Q: What does r²SCAN+SOC give for angelellite (Fe4O3(AsO4)2) (space group P-1)?
A: The magnetic anisotropy constant is 0.23 MJ/m³.

Q: What does r²SCAN+rVV10 give for the SrF2(111)/HfS2 monolayer interface (remark: an idealized interface; this method failed its lab check)?
A: The inverse interface capacitance with frozen ions is 9.7 m²/F and the added equivalent oxide thickness with frozen ions is 3.3 Å.

Task: estimate the PET-OMAD-S (machine-learned potential) result for Sc8C2N3 (space group C2/m) (remark: without LO-TO splitting).
Answer: highest zone-center phonon frequency 572 cm⁻¹

Q: What does hybrid DFT (HSE06) give for Al2In3P2As3 (space group R3m) (+0.5% equibiaxial strain in (0001))?
A: The theoretical band gap is 1.22 eV.

Q: What does DFT (r2SCAN) give for stannite-type InZn2CuS4?
A: The electron mass (in the ab plane) is 0.17 m_e and the electron mass (along c) is 0.19 m_e.

Task: estimate the DFT (r2SCAN) result for Zn8Ag3Y3 (space group Immm).
Answer: mean Bader charge (Y) 1.67 e, mean Bader charge (Ag) -0.54 e and mean Bader charge (Zn) -0.42 e

Task: estimate the HSE06+SOC result for mobile electrons in Ti2PtBa4O10 (space group Cmce).
Answer: highest power factor over relaxation time (300 K) 9.9 ×10¹⁰ W/(m K² s), highest power factor over relaxation time (600 K) 20 ×10¹⁰ W/(m K² s) and highest power factor over relaxation time (900 K) 26 ×10¹⁰ W/(m K² s)

Task: estimate the r²SCAN+U shifted to the HSE06 gap result for KBa2CoO4 (space group I4/mmm).
Answer: onset of direct absorption at 1 per μm 4.12 eV, theoretical onset above band gap 0.65 eV, onset of direct absorption at 10 per μm 4.54 eV, direct absorption at 589 nm 0.00 per μm and efficiency of an ideal solar cell 0.5 μm thick by direct absorption 0.4 %

Q: What does r²SCAN+rVV10 give for NpCrSe4 (space group P2/m)?
A: The layer net moment is 5 μB per formula unit, the layer thickness between outermost nuclei is 3.18 Å, the layer spacing in the crystal is 6.13 Å and the shortest contact between layers is 3.68 Å.

Task: estimate the DFT (r2SCAN) result for substitutional Ru on the Ir site (Ru_Ir) in Ir2TaZr (space group P4/mmm) (substituted fraction x = 1/16).
Answer: density of states within about 0.4 eV of the Fermi level 0.658 states/eV per atom

Q: What does WC give for Ag2RbKO4 (space group Amm2) (remark: doubtful: it includes the strain energy of another functional's geometry)?
A: The energy of mixing from RbAgO2 and KAgO2 in the Cmcm structure is 4.273 meV/atom.

Task: estimate the r²SCAN+SOC result for p-type transport in La2GeI2 (space group R-3m) (remark: The undoped crystal's own electrons and holes change the coefficient by 10 μV/K or more up to 10¹⁹ per cm³ at 600 K and up to 10²⁰ at 900 K, and the second set's often at heavier doping and lower temperature too. Those values, of which some even have their sign reversed, hang on the gap, and on giving electrons and holes the same relaxation time. r2SCAN usually makes a gap too narrow. HSE06 gives these bands a gap of 0.60 eV).
Answer: Seebeck coefficient at 600 K (doping 1e+18 per cm³) -139 μV/K, Seebeck coefficient at 600 K (doping 1e+19 per cm³) 458 μV/K, Seebeck coefficient at 600 K (doping 1e+20 per cm³) 366 μV/K and Seebeck coefficient at 600 K (doping 1e+21 per cm³) 172 μV/K